Computed values

According to HSE06 hybrid DFT, tetragonal BiTlOSe (space group P4/nmm) has a calculated bandgap of 0.82 eV.

At the HSE06 hybrid DFT level, the (100) surface plane of tetragonal CoTi₄ (space group I4/m) (10.5 Å slab) shows a calculated bandgap of 0.00 eV.